Crystal	Symmetry	Theory	Result	measured
triclinic V4O7F5	P1	r²SCAN+U	energy above hull 5 meV/atom; density 3.47 g/cm³	-
monoclinic Ba3Gd2MoO9	C2/c	r2SCAN meta-GGA	energy above hull 1 meV/atom; cohesive energy 6.15 eV/atom; density 6.78 g/cm³	-
orthorhombic PbCuTe2O7	Pbcm	r2SCAN meta-GGA	energy above hull 0.0 meV/atom; cohesive energy 3.93 eV/atom; density 7.06 g/cm³; formation energy with spin-orbit coupling -1.056 eV/atom	-
monoclinic IrSi3P3	P2_1	r2SCAN meta-GGA	energy above hull 31 meV/atom; cohesive energy 4.97 eV/atom; density 5.26 g/cm³; formation energy with spin-orbit coupling -0.497 eV/atom	-
cubic Ga4GeS4	Pa-3	r2SCAN meta-GGA	energy above hull 8 meV/atom; cohesive energy 3.69 eV/atom; density 4.17 g/cm³	-
Zn4MnSe5	Cm	r2SCAN meta-GGA	energy above hull 7 meV/atom; cohesive energy 3.04 eV/atom; density 5.09 g/cm³	Zn0.8Mn0.2Se (alloy, wurtzite, P63mc): density 5.0685 g/cm³ (X-ray density, X-ray diffraction)
orthorhombic MgFeCrO4	Imma	r²SCAN+U	energy above hull 21 meV/atom; density 4.39 g/cm³	-
cubic CsAg3Ca4F12	Im-3	r2SCAN meta-GGA	energy above hull 66 meV/atom; cohesive energy 4.54 eV/atom; density 4.37 g/cm³	-
monoclinic K2GeF8	C2/m	r2SCAN meta-GGA	energy above hull 20 meV/atom; cohesive energy 3.59 eV/atom; density 2.94 g/cm³	-
triclinic Li2Ni3O6	P-1	r²SCAN+U	energy above hull 34 meV/atom; density 4.74 g/cm³	-
monoclinic LaInGeS4	P2_1	r²SCAN+rVV10	energy above hull 126 meV/atom; cohesive energy 4.50 eV/atom; density 4.16 g/cm³	-
Na2Nb4O11	Cc	r2SCAN meta-GGA	energy above hull 6 meV/atom; cohesive energy 6.29 eV/atom; density 4.77 g/cm³	Na2Nb4O11 (C2/c): density 4.75 g/cm³ (directly measured density)
monoclinic AgMnBr3	C2/m	r²SCAN+U+rVV10	energy above hull 25 meV/atom; density 5.04 g/cm³	-
monoclinic RbLiCdO2	C2/m	r2SCAN meta-GGA	energy above hull 0.0 meV/atom; cohesive energy 3.29 eV/atom; density 4.85 g/cm³	-
triclinic Sn2Te3	P-1	r²SCAN+rVV10	energy above hull 91 meV/atom; cohesive energy 3.03 eV/atom; density 6.09 g/cm³; formation energy with spin-orbit coupling -0.135 eV/atom	-
triclinic C6H6KLiO7	P-1	r²SCAN+rVV10	energy above hull 120 meV/atom; cohesive energy 4.97 eV/atom; density 1.99 g/cm³	-
monoclinic Ba2SiO4	P2_1/m	r2SCAN meta-GGA	energy above hull 74 meV/atom; cohesive energy 6.06 eV/atom; density 4.90 g/cm³	Ba2SiO4 (Pnma): density 5.48 g/cm³ (Eu2+-activated phosphor)
orthorhombic PrY3V4O16	C222	r2SCAN meta-GGA	energy above hull 6 meV/atom; density 4.38 g/cm³	-
monoclinic C16H6S6	P2_1/c	r²SCAN+rVV10	energy above hull 234 meV/atom; cohesive energy 5.40 eV/atom; density 1.83 g/cm³	-
monoclinic Ce2SiS5	P2_1/c	r2SCAN meta-GGA	energy above hull 0.0 meV/atom; cohesive energy 5.26 eV/atom; density 4.23 g/cm³	density 4.28 g/cm³ (monoclinic, X-ray density)
ReP2O7	P-1	r2SCAN meta-GGA	energy above hull 0.0 meV/atom; cohesive energy 5.50 eV/atom; density 4.50 g/cm³; formation energy with spin-orbit coupling -2.075 eV/atom	-
trigonal Rb3Ge2TaO8	P-3m1	r2SCAN meta-GGA	energy above hull 30 meV/atom; cohesive energy 5.13 eV/atom; density 5.12 g/cm³; formation energy with spin-orbit coupling -2.221 eV/atom	-
monoclinic Rb2InHCl6	Cm	r²SCAN+rVV10	energy above hull 25 meV/atom; cohesive energy 3.11 eV/atom; density 3.10 g/cm³	-
orthorhombic CsBaMnO4	Pnma	r²SCAN+U	energy above hull 0.0 meV/atom; density 5.10 g/cm³	-